Q: What does DFT (PBEsol) give for tetragonal Ba2HFBr2 (P-4m2)?
A: The elastic Debye temperature is 217.8 K.